crystal; theory; remark; hole tunneling barrier [eV]
Sc0.9P0.1O1.6–GaN interface; r²SCAN with hybrid band edges; a learned potential made the glass; 1.091